First-principles data

formula  space group  case  functional  remark  result
Zn3Al2  P21/m  -  DFT-r2SCAN  -  E_hull 34 meV per atom; cohesive energy 2.29 eV per atom; electronic DOS g(EF) 0.27 per eV per atom; bare linear specific-heat coefficient γb 3.20 mJ/(mol K²); density 5.50 g/cm³
TaWMo2N4  #164  at 3 GPa  PBEsol+DMFT  -  Sommerfeld parameter γ 6.992 mJ/(mol K²)
La2CrN3  #15  -  DFT-r2SCAN  -  E_hull 3 meV per atom; cohesive energy 5.59 eV per atom; electronic DOS g(EF) 0.27 per eV per atom; bare linear specific-heat coefficient γb 3.84 mJ/(mol K²); density 6.75 g/cm³
HfSSe  #62  -  PET-OMAD-S (machine-learned potential)  -  lowest optical phonon frequency at Γ (imaginary shown as negative) 60.50 cm⁻¹; isotropically averaged linear thermal expansion coefficient (TEC) at 300 K 10.23 10⁻⁶/K; heat-capacity-weighted average of the mode Grüneisen parameters at 300 K 1.301; heat capacity Cp at 300 K 70.80 J/(mol K); S at 298.15 K 100.80 J/(mol K)
Mg3Zn2In  #65  -  DFT-r2SCAN  -  E_hull 90 meV per atom; cohesive energy 1.80 eV per atom; electronic DOS g(EF) 0.34 per eV per atom; bare linear specific-heat coefficient γb 4.86 mJ/(mol K²); density 4.58 g/cm³
SrBi2PuO8  #65  -  DFT-r2SCAN  -  E_hull 123 meV per atom; cohesive energy 4.63 eV per atom; electronic DOS g(EF) 0.17 per eV per atom; bare linear specific-heat coefficient γb 4.7 mJ/(mol K²); density 7.61 g/cm³; energy of formation including the spin-orbit interaction -1.908 eV per atom
V5NiIr4  #123  -  DFT-r2SCAN  -  E_hull 88 meV per atom; cohesive energy 6.11 eV per atom; electronic DOS g(EF) 0.88 per eV per atom; bare linear specific-heat coefficient γb 20.8 mJ/(mol K²); density 13.38 g/cm³; E_coh with spin-orbit coupling 5.79 eV per atom
full-Heusler TaFe2Al  #225  -  DFT-PBEsol  -  lowest optical phonon frequency at Γ (imaginary shown as negative) 216.0 cm⁻¹; isotropically averaged linear thermal expansion coefficient (TEC) at 300 K 6.286 10⁻⁶/K; heat-capacity-weighted average of the mode Grüneisen parameters at 300 K 1.551; heat capacity Cp at 300 K 88.52 J/(mol K); S at 298.15 K 93.44 J/(mol K)
Co2Rh5Ir2  #12  -  DFT-r2SCAN  -  E_hull 52 meV per atom; cohesive energy 5.63 eV per atom; electronic DOS g(EF) 1.07 per eV per atom; bare linear specific-heat coefficient γb 22.59 mJ/(mol K²); density 14.09 g/cm³; energy of formation including the spin-orbit interaction 0.018 eV per atom
amorphous Zr0.5Bi0.39Nb0.11O1.86  -  -  r2SCAN+rVV10  a learned potential made the glass  vibrational entropy at 300 K 2.72 k_B per atom; zero-point energy (ZPE) 61.4 meV per atom
BaCa2Si2  #11  -  DFT-r2SCAN  -  E_hull 99 meV per atom; cohesive energy 3.57 eV per atom; electronic DOS g(EF) 0.27 per eV per atom; bare linear specific-heat coefficient γb 3.15 mJ/(mol K²); density 3.01 g/cm³
CsVBr3  P63/mmc  -  r2SCAN+U+rVV10  -  vibrational contribution to the entropy at 50 K 45.0 J/(mol K); vibrational contribution to the entropy at 100 K 101.5 J/(mol K); vibrational contribution to the entropy at 200 K 176.5 J/(mol K); vibrational contribution to the entropy at 298 K 224.0 J/(mol K); vibrational contribution to the entropy at 600 K 309.5 J/(mol K); vibrational contribution to the entropy at 1000 K 373.0 J/(mol K)
SnTe2  #61  -  r2SCAN+rVV10  -  E_hull 91 meV per atom; cohesive energy 2.93 eV per atom; electronic DOS g(EF) 0.17 per eV per atom; bare linear specific-heat coefficient γb 1.17 mJ/(mol K²); density 5.78 g/cm³; energy of formation including the spin-orbit interaction -0.099 eV per atom
TaPd2Zn  #123  -  DFT-r2SCAN  -  E_hull 34 meV per atom; cohesive energy 4.86 eV per atom; electronic DOS g(EF) 0.46 per eV per atom; bare linear specific-heat coefficient γb 4.32 mJ/(mol K²); density 12.73 g/cm³; energy of formation including the spin-orbit interaction -0.448 eV per atom
Hf3Zr3FeBi2  P-62m  -  DFT-r2SCAN  -  E_hull 0.0 meV per atom; cohesive energy 5.36 eV per atom; electronic DOS g(EF) 0.52 per eV per atom; bare linear specific-heat coefficient γb 11.07 mJ/(mol K²); density 10.81 g/cm³; energy of formation including the spin-orbit interaction -0.300 eV per atom
Sm2FeGe4  #38  -  PBEsol+DMFT  -  Sommerfeld parameter γ 19.579 mJ/(mol K²)
MnSi4  #229  -  PBEsol+DMFT  -  Sommerfeld parameter γ 18.520 mJ/(mol K²)
Ba6PdSe5  #12  -  r2SCAN+rVV10  -  heat capacity at constant volume (50 K) 172 J/(mol K); heat capacity at constant volume (100 K) 256 J/(mol K); heat capacity at constant volume (200 K) 287 J/(mol K); heat capacity at constant volume (298 K) 294 J/(mol K); heat capacity at constant volume (600 K) 298 J/(mol K); heat capacity at constant volume (1000 K) 299 J/(mol K)
Rh3Se4  #2  -  DFT-r2SCAN  -  E_hull 47 meV per atom; cohesive energy 4.22 eV per atom; electronic DOS g(EF) 0.45 per eV per atom; bare linear specific-heat coefficient γb 7.42 mJ/(mol K²); density 8.00 g/cm³
beta1-Cu3Al  Fm-3m  -  DFT-r2SCAN  -  E_hull 17 meV per atom; cohesive energy 4.00 eV per atom; electronic DOS g(EF) 0.26 per eV per atom; bare linear specific-heat coefficient γb 2.44 mJ/(mol K²); density 7.48 g/cm³
BiSb5  #9  -  r2SCAN+rVV10  -  E_hull 5 meV per atom; cohesive energy 2.75 eV per atom; electronic DOS g(EF) 0.03 per eV per atom; bare linear specific-heat coefficient γb 0.42 mJ/(mol K²); density 7.16 g/cm³; energy of formation including the spin-orbit interaction 0.010 eV per atom
Co6GaB2  #71  -  DFT-r2SCAN  -  E_hull 75 meV per atom; cohesive energy 4.94 eV per atom; electronic DOS g(EF) 0.74 per eV per atom; bare linear specific-heat coefficient γb 15.66 mJ/(mol K²); density 8.53 g/cm³
Cs4Np3O10  I4/mmm  -  DFT-r2SCAN  -  E_hull 65 meV per atom; cohesive energy 5.41 eV per atom; electronic DOS g(EF) 0.14 per eV per atom; bare linear specific-heat coefficient γb 5.6 mJ/(mol K²); density 7.43 g/cm³; energy of formation including the spin-orbit interaction -2.844 eV per atom
La3Co4P4  #71  -  DFT-r2SCAN  -  E_hull 147 meV per atom; cohesive energy 5.00 eV per atom; electronic DOS g(EF) 0.73 per eV per atom; bare linear specific-heat coefficient γb 18.8 mJ/(mol K²); density 6.85 g/cm³